First-principles data

With r2SCAN meta-GGA, we obtain for Ag2Mo3OSe6 in P-62m an Ag 4d orbital occupancy per atom of 9.8, a DOS-weighted average of E − EF over occupied Ag 4d states of -4.60 eV, a Mo 4d orbital occupancy per atom of 5.0, a DOS-weighted average of E − EF over occupied Mo 4d states of -3.48 eV, an O 2p orbital occupancy per atom of 4.8 and a DOS-weighted average of E − EF over occupied O 2p states of -2.35 eV.

With r2SCAN meta-GGA, we obtain for Zr3RuGa3 in C2/m a Ga 4p orbital occupancy per atom of 2.4 and a DOS-weighted average of E − EF over occupied Ga 4p states of -2.50 eV.

With r2SCAN meta-GGA, we obtain for Sr3MoN4 in Pmn21 a Mo 4d orbital occupancy per atom of 3.8, a barycentre of the filled part of the Mo 4d band referenced to the valence band edge Ev of -3.09 eV, a N 2p orbital occupancy per atom of 4.4 and a barycentre of the filled part of the N 2p band referenced to the valence band edge Ev of -1.60 eV.

Calculations on TlCePdSe3 in P2_1/m with r²SCAN+rVV10 yield a Tl 6s orbital occupancy per atom of 1.9, a DOS-weighted average of E − EF over occupied Tl 6s states of -4.66 eV, a Tl 6p orbital occupancy per atom of 1.0, a Ce 5d orbital occupancy per atom of 2.2, a Ce 4f orbital occupancy per atom of 1.0 and a DOS-weighted average of E − EF over occupied Ce 4f states of -1.10 eV.

With r2SCAN meta-GGA, we obtain for YAgAuSi2 in I-4m2 a Si 3p orbital occupancy per atom of 3.2 and a DOS-weighted average of E − EF over occupied Si 3p states of -4.04 eV.

Calculations on CsRb2UF6 in R3 with r²SCAN+U yield a Cs 5p orbital occupancy per atom of 5.9, a barycentre of the filled part of the Cs 5p band referenced to the valence band edge Ev of -10.25 eV, a Rb 4p orbital occupancy per atom of 6.0, a barycentre of the filled part of the Rb 4p band referenced to the valence band edge Ev of -12.70 eV, a U 6d orbital occupancy per atom of 0.9 and a barycentre of the filled part of the U 6d band referenced to the valence band edge Ev of -6.87 eV.

Calculations on LaAg5 in P6/mmm with r2SCAN meta-GGA yield a La 5d orbital occupancy per atom of 2.2, a DOS-weighted average of E − EF over occupied La 5d states of -1.93 eV, a La 4f orbital occupancy per atom of 0.1, a DOS-weighted average of E − EF over occupied La 4f states of -2.35 eV, an Ag 4d orbital occupancy per atom of 9.8 and a DOS-weighted average of E − EF over occupied Ag 4d states of -4.72 eV.

Calculations on C5H10BrN3O in P-1 with r²SCAN+rVV10 yield a C 2p orbital occupancy per atom of 2.4, a barycentre of the filled part of the C 2p band referenced to the valence band edge Ev of -5.36 eV, a H 1s orbital occupancy per atom of 0.5, a barycentre of the filled part of the H 1s band referenced to the valence band edge Ev of -7.17 eV, an O 2p orbital occupancy per atom of 5.0 and a barycentre of the filled part of the O 2p band referenced to the valence band edge Ev of -4.73 eV.

With r2SCAN meta-GGA, we obtain for Y4RuIn in F-43m an In 5p orbital occupancy per atom of 2.4 and a DOS-weighted average of E − EF over occupied In 5p states of -2.00 eV.

With r²SCAN+U+rVV10, we obtain for CsAg2MnCl6 in P-1 a Cl 3p orbital occupancy per atom of 5.6 and a DOS-weighted average of E − EF over occupied Cl 3p states of -2.72 eV.

With r2SCAN meta-GGA, we obtain for Sc2Pd9Te in P4/mmm a Te 5p orbital occupancy per atom of 3.8 and a DOS-weighted average of E − EF over occupied Te 5p states of -5.26 eV.

With r2SCAN meta-GGA, we obtain for Tb2Tl in Pmmn a Tb 5d orbital occupancy per atom of 2.1, a DOS-weighted average of E − EF over occupied Tb 5d states of -1.45 eV, a Tl 6s orbital occupancy per atom of 1.3, a DOS-weighted average of E − EF over occupied Tl 6s states of -6.93 eV, a Tl 6p orbital occupancy per atom of 2.5 and a DOS-weighted average of E − EF over occupied Tl 6p states of -1.67 eV.

Calculations on Ag2Ga3 in C2/c with r2SCAN meta-GGA yield an Ag 4d orbital occupancy per atom of 9.7, a DOS-weighted average of E − EF over occupied Ag 4d states of -5.45 eV, a Ga 4s orbital occupancy per atom of 1.2, a DOS-weighted average of E − EF over occupied Ga 4s states of -6.25 eV, a Ga 4p orbital occupancy per atom of 2.1 and a DOS-weighted average of E − EF over occupied Ga 4p states of -3.73 eV.

With r2SCAN meta-GGA, we obtain for ScFeSi2 in Cmce a Sc 3d orbital occupancy per atom of 2.1, a DOS-weighted average of E − EF over occupied Sc 3d states of -2.40 eV, a Fe 3d orbital occupancy per atom of 7.0, a DOS-weighted average of E − EF over occupied Fe 3d states of -2.36 eV, a Si 3p orbital occupancy per atom of 2.9 and a DOS-weighted average of E − EF over occupied Si 3p states of -3.85 eV.

With r²SCAN+rVV10, we obtain for RbTlPuSe3 in P2_1/m a Pu 5f orbital occupancy per atom of 5.1, a barycentre of the filled part of the Pu 5f band referenced to the valence band edge Ev of -1.33 eV, a Se 4p orbital occupancy per atom of 4.5 and a barycentre of the filled part of the Se 4p band referenced to the valence band edge Ev of -1.74 eV.

With r2SCAN meta-GGA, we obtain for ScZr2Rh5 in Pbam a Sc 3d orbital occupancy per atom of 1.7, a DOS-weighted average of E − EF over occupied Sc 3d states of -2.52 eV, a Zr 4d orbital occupancy per atom of 2.9, a DOS-weighted average of E − EF over occupied Zr 4d states of -2.90 eV, a Rh 4d orbital occupancy per atom of 8.3 and a DOS-weighted average of E − EF over occupied Rh 4d states of -2.58 eV.